First-principles data

With DFT-r2SCAN, we obtain for Sr2SiGeO6 [Fm-3m] a volume of the conventional unit cell of 414.7 Å³ and a number of formula units Z of 4.
With DFT-r2SCAN, we obtain for FeAl2 [Fd-3m, #227] a unit-cell volume of 1309 Å³ and a number of formula units Z of 32.
With DFT-r2SCAN, we obtain for CaC2-type yttrium dicarbide a volume of the unit cell (6 atoms) of 83.56 Å³.
With DFT-r2SCAN, we obtain for Ta2Ni5 [Ibam, #72] a unit cell volume of 348.6 Å³ and a number of atoms in the cell of 28.
Calculations on AgGa [P-6m2, #187] with DFT-PBEsol yield a unit cell volume of 33.08 Å³ and a number of atoms in the cell of 2.
Calculations on Sr2HfNbO6 [P4/mmm, #123] with DFT-PBE yield a cell volume of 138.2 Å³ and a number of atoms in the cell of 10.
Calculations on CaAg5 [F-43m, #216] with DFT-PBEsol yield a conventional cell volume (Z = 4) of 461.7 Å³.
With DFT-r2SCAN, we obtain for AgScSbS4 [Imma, #74] a unit cell volume (Z = 4) of 634.5 Å³.
Calculations on CrTcO4Cl [P-1] with r2SCAN+U yield a unit cell volume (Z = 2) of 215.9 Å³.
Calculations on BiFeB2O6 [R-3, #148] with r2SCAN+rVV10 (remark: not the ground state) yield a conventional cell volume (hexagonal axes) of 321.9 Å³ and a number of atoms in the cell of 30.
With DFT-r2SCAN, we obtain for LiAg4Au4 [I4/mmm, #139] a volume of the unit cell (Z = 2) of 305.6 Å³ and a volume per atom of 16.98 Å³.
With DFT-r2SCAN, we obtain for KSrZnF6 [Imma] a unit cell volume of 568.8 Å³ and a number of atoms in the cell of 36.